Task: estimate the GGA-PBEsol result for K₂S₃ in No. 36 (+1.6% uniaxial strain along [100]).
Answer: longest center-to-vertex distance in the K coordination polyhedron 3.574 angstrom and mean strain normal to the load axis -0.459 %